Calculated properties

RhAu<sub>3</sub>Cu<sub>4</sub> in I4/mmm, no. 139 by PBEsol+SOC => near-Fermi-level density of states (DOS, window half-width ≈ 0.2 eV) 0.367 states/eV per atom
Cs<sub>2</sub>NaVBr<sub>6</sub> in Fm-3m, no. 225 by r2SCAN+U+rVV10 => conduction-band effective mass 9.10 mₑ
orthorhombic CrVO<sub>4</sub>, at 600 K by r2SCAN+U => frequency below which phonons contribute 50% of κ<sub>L</sub> 101 cm⁻¹, frequency below which phonons contribute 90% of κ<sub>L</sub> 261 cm⁻¹
Mg<sub>2</sub>FeO<sub>4</sub> in Cmmm, no. 65 by r2SCAN+U => mean Mg on-site force constant 180 N/m, mean Fe on-site force constant 528 N/m, mean O on-site force constant 231 N/m